According to PBEsol, the Li-Cu-Pb compound Li2CuPb (F-43m) has a product of λ and the phonons' mean square energy of 160 meV² and a logarithmic mean energy of the phonons that couple of 12.3 meV.